NpSnBr<sub>6</sub> (P-31c) by r²SCAN+U → energy above the ground-state hull 76 meV per atom, crystallographic density D<sub>x</sub> 4.93 g/cc